Compound & Space group & Theory & Result \\
\hline
NaNiPuSe3 & Cmcm & DFT (r2SCAN) & shortest Ni–Se distance 2.39 angstrom; shortest Pu–Se distance 2.84 angstrom; shortest Na–Se distance 3.12 angstrom \\
A-site-ordered perovskite EuCu3Mn4O12 & - & r2SCAN+U & shortest Mn–O distance 1.92 angstrom; shortest Cu–O distance 1.95 angstrom; shortest Eu–O distance 2.55 angstrom \\
Ni5Ir & Cmmm & DFT (r2SCAN) & saturation magnetisation μ_0M_s 0.81 T; spin polarization at E_F -72 % \\
PtIn2Bi2Se2 & C2/m & r2SCAN+rVV10 & K_0 56 GPa \\